Calculated properties

formula & space group & functional & result \\
\hline
NbSiC$_{2}$ & P6$_{3}$mc, hexagonal & SCAN & conventional cell volume 97.90 Å³; number of formula units Z 2 \\
Bi$_{2}$SbS$_{2}$ & C2/m, monoclinic & DFT-HSE06 & volume of the conventional unit cell 573.5 Å³; number of atoms in the cell 20 \\
Na$_{8}$Ag$_{3}$Cd & P422, tetragonal & r²SCAN+rVV10 & cell volume V (Z = 1) 323.4 Å³ \\
3R-Nb$_{2}$CS$_{2}$ & - & r²SCAN+rVV10 & volume of the conventional unit cell (hexagonal axes, Z = 3) 239.8 Å³ \\
Nb4C2Te3 & P-6m2 & DFT-PBE & unit-cell volume 179.6 Å³; number of atoms in the cell 9 \\
PbSiGe$_{2}$ & P$\bar{4}$m2, tetragonal & PET-OMAD-S (machine-learned potential) & unit cell volume 103.7 Å³; number of formula units Z 1 \\
Pb$_{7}$Ti$_{4}$Sn$_{3}$O$_{21}$ & R3, rhombohedral & DFT-r2SCAN & volume of the unit cell (hexagonal axes) 1361 Å³; number of formula units Z 3; volume per atom 12.96 Å³ \\
Mg6AgSn & P4/mmm & HSE03 & unit cell volume (8 atoms) 172.0 Å³; volume per atom 21.50 Å³ \\
V$_{4}$W$_{3}$ & I4/mmm, tetragonal & DFT-r2SCAN & volume of the conventional unit cell (Z = 2) 201.6 Å³ \\
InGaAlN$_{3}$ & Cm, monoclinic & DFT-PBE & unit cell volume (24 atoms) 304.2 Å³ \\
α-GeTe & R3m, rhombohedral & DFT-PBEsol & cell volume (hexagonal axes) 156.8 Å³; number of atoms in the cell 6 \\
Te & Pm$\bar{3}$m, cubic & DFT (LDA) & volume of the unit cell (1 atom) 30.87 Å³ \\
CrZn3 & I4/mmm & DFT-PBEsol & volume of the conventional unit cell (16 atoms) 215.1 Å³ \\
RbAuTe & P63/mmc & DFT-r2SCAN & volume of the conventional unit cell 203.5 Å³; number of formula units Z 2; volume per atom 33.91 Å³ \\
SnGe & F$\bar{4}$3m, cubic & DFT-PBE & cell volume 239.0 Å³; number of atoms in the cell 8; volume per atom 29.87 Å³ \\
AlMo$_{4}$N$_{5}$ & Pm, monoclinic & DFT-r2SCAN & volume of the unit cell (Z = 8) 775.2 Å³ \\